Simulation summary

crystal & space group & method & cell volume (6 atoms) [Å³] \\
\hline
Hf2IrRhAs2 & P-4m2 & DFT-PBEsol & 109.9 \\